First-principles data

| crystal | space group | system | theory | remark | result |
|---|---|---|---|---|---|
| ordered MoS₀.₂₅SeTe₀.₇₅ | Cm | neutral Mo on the Te site (site 1 of 3), 24-atom cell | BEEF-vdW | - | cell spin magnetic moment 1.998 Bohr magnetons; largest atomic spin magnetic moment 1.299 Bohr magnetons |
| SrSnO3 | Imma | P substituting for O (4-fold site), 16.7% P | mBEEF | - | cell spin magnetic moment 1 Bohr magnetons; largest atomic spin magnetic moment 0.368 Bohr magnetons |
| manganese(II) fluorosulfate | P3̄ | neutral O vacancy, 33-atom cell | DFT (LDA) | - | cell spin magnetic moment 15 Bohr magnetons; largest atomic spin magnetic moment 4.799 Bohr magnetons |
| ordered Mg₀.₅Zn₀.₅S₀.₅Se₀.₅ | Cm | Cu replacing Zn (next to 1 S and 3 Se), 1 in 8 | SCAN+rVV10 | - | cell spin magnetic moment 1.006 Bohr magnetons; largest atomic spin magnetic moment 0.364 Bohr magnetons |
| Sr2MnSi2O7 | P-421m | neutral Cu interstitial, 48-atom cell | DFT-PBEsol | - | cell spin magnetic moment 19 Bohr magnetons; largest atomic spin magnetic moment 4.039 Bohr magnetons |
| K₄H₃Cl | Cmmm | S replacing Cl, 1 in 8 | HLE17 | - | cell spin magnetic moment 1 Bohr magnetons |
| barium aluminum tantalate | Fm3̄m | neutral Ta on the Al site, 40-atom cell | r2SCAN+D3(BJ) | doubtful: the moment doesn't fit the electron count, so bands are partly filled on this k-mesh | cell spin magnetic moment 1.333 Bohr magnetons; largest atomic spin magnetic moment 0.297 Bohr magnetons |
| cadmium indate | I4₁/amd | Pt replacing Cd, 1 in 4 | r2SCAN+rVV10 | doubtful: the run may have ended in a false, metastable or unconverged electronic or spin state | cell spin magnetic moment 2.074 Bohr magnetons; largest atomic spin magnetic moment 1.247 Bohr magnetons |